{"formula": "Pt3Sn2Pb", "sg": "R32, no. 155", "xc": "HSE12", "volume of the conventional unit cell (hexagonal axes, 36 atoms) [Å³]": 743.5, "volume per atom [Å³]": 20.65}
{"formula": "Na2Cd3S6", "sg": "P1, no. 1", "xc": "r2SCAN+rVV10", "volume of the conventional unit cell (11 atoms) [Å³]": 254.1}
{"formula": "Ca2OsO6", "sg": "P-3", "xc": "HSE", "cell volume V [Å³]": 107.2, "number of formula units Z": 1}
{"formula": "SiP2H2", "sg": "Fdd2", "xc": "r²SCAN", "cell volume [Å³]": 652.0, "number of formula units Z": 8, "volume per atom [Å³]": 16.30}
{"formula": "Sc3AlO6", "sg": "R3, no. 146", "xc": "GGA-PBE", "cell volume (hexagonal axes, Z = 3) [Å³]": 332.1, "volume per atom [Å³]": 11.07}
{"formula": "B20 manganese monosilicide", "xc": "r²SCAN", "remark": "doubtful", "volume of the unit cell (Z = 4) [Å³]": 94.60}
{"formula": "In4Te2SeS", "sg": "Fmm2, no. 42", "xc": "GGA-PBE", "unit cell volume [Å³]": 1001, "number of formula units Z": 4, "volume per atom [Å³]": 31.29}
{"formula": "Ge7C", "sg": "P3m1, no. 156", "xc": "GGA-PBEsol", "volume of the conventional unit cell (16 atoms) [Å³]": 322.5}
{"formula": "TaRuFeIn", "sg": "F-43m, no. 216", "xc": "N12", "volume of the unit cell [Å³]": 237.5, "number of atoms in the cell": 16}
{"formula": "WPtSe2Te2", "sg": "P2/m", "xc": "rev-vdW-DF2", "unit cell volume [Å³]": 145.5, "number of formula units Z": 1, "volume per atom [Å³]": 24.25}
{"formula": "Y2MgPdO5", "sg": "P21, no. 4", "xc": "r²SCAN", "unit cell volume [Å³]": 240.1, "number of formula units Z": 2}
{"formula": "Hf2MoNbN4", "sg": "I-4m2", "xc": "SevenNet-l3i5 (machine-learned potential)", "unit cell volume [Å³]": 181.4, "number of atoms in the cell": 16}